Simulation summary

compound, symmetry, functional, remark, result
SrPS₄, P1̄, r2SCAN, -, unit-cell volume (12 atoms) 307.9 Å³; volume per atom 25.66 Å³
MoGaB₄, P6/mmm, OFR2, doubtful: it relaxed to a cell whose proportions differ from the given one's by over 8%, unit-cell volume (6 atoms) 60.52 Å³; volume per atom 10.09 Å³
LaSI, P21/c, r2SCAN+rVV10, -, unit-cell volume (Z = 4) 381.0 Å³; volume per atom 31.75 Å³
Hf₃Zr₃MnSb₂, P6̄2m, r2SCAN, -, unit-cell volume 191.9 Å³; number of formula units Z 1
Ac₄Ir₂Se, R3̄m, r2SCAN+rVV10, -, "unit-cell volume (hexagonal axes, Z = 3) 701.4 Å³"
Mg₄V₂O₉, P3̄c1, PET-MAD-S 1.6 (machine-learned potential), -, unit-cell volume (30 atoms) 298.0 Å³
Sr₂SnS₃, C2/c, r2SCAN, -, unit-cell volume 650.3 Å³; number of atoms in the cell 24
YZnAl, Imm2, PET-MAD-S 1.6 (machine-learned potential), -, unit-cell volume 244.9 Å³; number of formula units Z 4; volume per atom 20.41 Å³
La₃Ni₄Al₄, I4̄3m, r2SCAN, -, unit-cell volume (Z = 2) 423.1 Å³
Sr₄Zn₃Ga, Pmm2, PBEsol, -, unit-cell volume 240.0 Å³; number of atoms in the cell 8; volume per atom 29.99 Å³
Sc₂GeS₄, Fd3̄m, HSE06, -, unit-cell volume 1270 Å³; number of formula units Z 8
trigonal BaSi2, P-3m1, PBEsol, -, unit-cell volume (3 atoms) 73.90 Å³
Mn₇B₃, P6₃mc, r2SCAN, -, unit-cell volume 209.2 Å³; number of atoms in the cell 20; volume per atom 10.46 Å³
NiCu, Pmma, r2SCAN, -, unit-cell volume (Z = 2) 43.76 Å³
SrHfGe₂O₆, F4̄3m, r2SCAN, -, unit-cell volume 482.9 Å³; number of formula units Z 4; volume per atom 12.07 Å³
YSc₂In₃AlGaN₈, Cm, LDA, -, unit-cell volume 361.2 Å³; number of formula units Z 2
AcPtGa, P6̄2m, r2SCAN, -, unit-cell volume 212.2 Å³; number of formula units Z 3
MgHg₅ZnTe₇, R3m, MACE-MPA-0 (machine-learned potential), -, "unit-cell volume (hexagonal axes, 42 atoms) 1497 Å³"
TiCl₃, P3̄1m, PBE+D3(BJ), -, unit-cell volume 179.1 Å³; number of atoms in the cell 8
Ga₃In₃N₄As₂, Cm, PET-OMat-S (machine-learned potential), -, unit-cell volume 420.3 Å³; number of formula units Z 2
Pd₃Ag₂Cu₇, P4̄m2, PET-OMat-S (machine-learned potential), -, unit-cell volume 164.7 Å³; number of formula units Z 1; volume per atom 13.73 Å³
CuAu-ordered In₀.₅Ga₀.₅P, P4̄m2, PBE, -, unit-cell volume 95.04 Å³; number of atoms in the cell 4
Ti₃Nb₂V₂N₇, R3m, GFN1-xTB (tight binding), -, unit-cell volume (hexagonal axes) 350.2 Å³; number of formula units Z 3
Tl₅AtCl₄, C2/m, r2SCAN+rVV10, -, unit-cell volume (20 atoms) 670.4 Å³